DFT results

CuAlS2 (P6_3/mmc, hexagonal) (under uniaxial strain of +2.4% in the [11-20] direction) was studied in GAM, where its lowest optical phonon at the zone centre (negative if imaginary) equals 25.19 cm⁻¹, its mean electronic relative permittivity equals 6.059 and its long-wavelength refractive index (mean over directions) equals 2.462. Measurements on unstrained CuAlS2 (chalcopyrite, I-42d) find a refractive index of 2.4.